First-principles data

Q: What does r2SCAN give for Y6P2NS3 in C2/m?
A: The free-carrier plasma energy without interband screening is 3.46 eV, the lowest principal unscreened plasma frequency is 3.24 eV, the lowest plasmon energy is 1.99 eV, the transparency window width above the plasmon energy is 0.00 eV, the solar absorptance of an opaque sample is 52 % and the daylight transmittance of a 10 nm film is 84 %.

Task: estimate the r2SCAN result for Sr2MnO4 in I4/mmm.
Answer: equilibrium crystal shape (ECS) elongation 1, flatness of the Wulff polyhedron 1.591, largest {hkl} Wulff area fraction 47 %, average surface energy γ$_{avg}$ of the Wulff particle 0.93 J m-2, E$_{f}$ of a 5 nm nanoparticle -2.666 eV per atom and sphericity of the Wulff shape 0.82